## RhFeBa2O6 (#225)
r²SCAN+U results
bulk modulus: 162 GPa

## NiRh2ZnC (#123)
DFT-HSE06 results
elastic constant C33: 376.0 GPa
elastic constant C44: 77.18 GPa
Poisson's ratio (Hill average): 0.309
longitudinal speed of sound in a polycrystal: 6.237 km/s
transverse speed of sound in a polycrystal: 3.278 km/s
elastic Debye temperature: 478.5 K

## hexagonal tungsten silicide, under uniaxial strain of +1% in the [0001] direction
M06-2X results
theoretical smallest direct gap: 3.300 eV
median energy of the optical transitions: 6.594 eV

## Zn6AgPd (#187)
DFT-r2SCAN results
interband ε2 (0.5 eV): 76
interband ε2 (0.75 eV): 21
interband ε2 (1 eV): 12
interband ε2 (1.25 eV): 8.3
interband ε2 (1.5 eV): 6.3
interband ε2 (2 eV): 4.6

## TlMnBr6 (C2/m)
r²SCAN+U+rVV10 results
electron mass within layers: 2.9 m_e
electron density of states mass: 3.2 m_e
effective density of conduction states at 300 K: 1.4e+20 per cm³
distance to the next conduction band of its spin: 0.90 eV
hole mass: 2.2 m_e
hole mass within layers: 1.5 m_e

## Cd5Li2SiTe8 (#119)
r²SCAN+rVV10 results
formation energy: -0.51 eV/atom

## AgZn2GaO4 (Ama2)
SevenNet-0 (machine-learned potential) results
volume: 13.3 Å³/atom

## Mg3Hg2Se5 (C2)
DFT-r2SCAN results
largest coupling of a longitudinal thickness vibration: 1.0 %
largest longitudinal piezoelectric strain coefficient: 6.0 pC/N
largest longitudinal piezoelectric stress coefficient: 0.27 C/m²
largest transverse coefficient e31,f of a clamped film: 0.26 C/m²
largest longitudinal piezoelectric voltage coefficient: 60.4 mV m/N
largest harvesting figure e31,f²/ε: 0.7 GPa

## B1 calcia, hydrogen in an interstitial position (H_i), under the most favorable growth conditions for the defect
r²SCAN with HSE06 band edges results
formation energy with Fermi level in mid gap: 1.72 eV

## Ni2CoFe (#123)
MACE-MPA-0 (machine-learned potential) results
elastic constant C44: 128.5 GPa
highest zone-centre vibration of the computed cell: 259.7 cm⁻¹
Poisson's ratio (Hill average): 0.288
longitudinal speed of sound in a polycrystal: 6.192 km/s
transverse speed of sound in a polycrystal: 3.377 km/s
elastic Debye temperature: 500.9 K

## InCd2CuS4 (#121), valence-band holes
r²SCAN+SOC results
remark: The undoped crystal's own electrons and holes change the coefficient by 10 μV/K or more up to 10¹⁸ per cm³ at 600 K and up to 10¹⁹ at 900 K, and the second set's often at heavier doping and lower temperature too. Those values, of which some even have their sign reversed, hang on the gap, and on giving electrons and holes the same relaxation time. r2SCAN usually makes a gap too narrow. HSE06 gives these bands a gap of 1.47 eV
Seebeck coefficient at 900 K (doping 1e+18 per cm³): -224 μV/K
Seebeck coefficient at 900 K (doping 1e+19 per cm³): 365 μV/K
Seebeck coefficient at 900 K (doping 1e+20 per cm³): 385 μV/K
Seebeck coefficient at 900 K (doping 1e+21 per cm³): 198 μV/K

## RhCrV6 (#65)
DFT-r2SCAN results
formation energy: -0.18 eV/atom

## Hf3Co2Si3 (Cmcm)
DFT-r2SCAN results
plasma frequency: 2.82 eV
rms Fermi velocity: 3.06 ×10⁵ m/s
resistivity times mean free path: 20.5 ×10⁻¹⁶ Ω m²
lowest plasma frequency: 2.15 eV
highest plasma frequency: 3.19 eV
resistivity times mean free path along best axis: 16.1 ×10⁻¹⁶ Ω m²

## InZn3Mg4 (#123)
DFT-r2SCAN results
formation energy: -0.06 eV/atom

## monoclinic HfO2 (P21/c), S on O's site next to Zr on Hf's site
DFT-HSE06 results
remark: S_O–Zr_Hf(+6) has rearranged away from the named sites; S_O–Zr_Hf(+6) may not be converged; shallow levels aren't counted
highest stable charge: 6 e

## ScSnN (P-6m2)
rMS-RPBEl results
remark: doubtful: it includes the strain energy of another functional's geometry
formation energy: -0.65 eV/atom

## ZrCu2Cs2Se4 (#21)
r²SCAN+rVV10 results
volume: 28.0 Å³/atom

## Sn5TeSe5 (#2), neutral selenium-on-tin antisite defect (SeSn) (site 1 of 3), cell size N_atoms = 33
DFT-r2SCAN results
density of states within about 0.4 eV of the Fermi level: 0.376 states/eV per atom

## MnAg3S4 (#121)
r²SCAN+SOC results
magnetic anisotropy constant: 0.073 MJ/m³
magnetic anisotropy energy: 0.078 meV per magnetic atom
spin magnetisation: 0.13 T

## Pt2CeSi2 (#129)
DFT-r2SCAN results
sizes of spin moments (with spin-orbit coupling, Ce): 0.83 μB

## Ba2KO6I (#148), under uniaxial strain of +0.8% in the [11-20] direction
DFT-r2SCAN results
volume: 16.3 Å³/atom

## Sb(0001) [R-3m]/CuAl2(110) [I4/mcm] junction
r²SCAN+rVV10 results
work of separation: 0.77 J/m²
shortest distance across: 2.67 Å
contact potential: -0.30 eV

## BiCaS2Br (#12)
MACE-MPA-0 (machine-learned potential) results
lowest optical phonon at the zone centre (negative if imaginary): 33.17 cm⁻¹

## ZnCdTe2 (#8), tellurium interstitial (Te_i), under the most favorable growth conditions for the defect
r²SCAN+rVV10 with HSE06 band edges results
formation energy with Fermi level at valence band top (charge +2): 1.47 eV
formation energy with Fermi level at valence band top (charge +1): 0.92 eV
formation energy with Fermi level at valence band top (charge 0): 1.27 eV
formation energy with Fermi level at valence band top (charge -1): 3.80 eV
formation energy with Fermi level at valence band top (charge -2): 5.43 eV

## TaK2Te3O12 (#166)
DFT-r2SCAN results
absorption of a small sphere in water (400 to 700 nm): 3.0 μm²/μm³
absorption of a small sphere in water (700 to 1350 nm): 9.0 μm²/μm³

## CdRbCl2Br (#123), under uniaxial strain of -1% in the [001] direction
EV93 results
electron effective mass: 0.26 m_e

## L10 PdAu (P4/mmm)
DFT-r2SCAN results
field gradient Vzz (Pd): -2.51 ×10²¹ V/m²
field gradient's asymmetry (Pd): 0.00
quadrupole coupling size (Pd): 40.0 MHz
highest NQR line (Pd): 12.0 MHz

## Sn0.939Si0.061Se2 (#164), statistically disordered mixed crystal
DFT-HSE06 results
theoretical band gap: 1.24 eV

## K2TlLaF8 (P2/m)
DFT-r2SCAN results
electron density of states mass: 1.2 m_e
effective density of conduction states at 300 K: 3.4e+19 per cm³
distance to the next conduction band: 3.30 eV
hole mass: 5.7 m_e
hole density of states mass: 7.4 m_e
effective density of valence states at 300 K: 5e+20 per cm³

## CuCrZrS4 (Cm)
DFT-r2SCAN results
electron density of states mass: 1.4 m_e
effective density of conduction states at 300 K: 4e+19 per cm³
distance to the next conduction band of its spin: 0.09 eV
hole mass: 1.4 m_e
hole density of states mass: 1.4 m_e
effective density of valence states at 300 K: 4e+19 per cm³

## LiIO3 (P63)
DFT-HSE06 results
static dielectric constant: 7.3
expt.: static permittivity = 6.6 (for longitudinal-wave transducer element)

## Ba2NF (#227)
DFT-r2SCAN results
distance to the next valence band: 0.00 eV